InMoO₄ (P2₁/c)
functional: r2SCAN+U
incompressibility: 172 GPa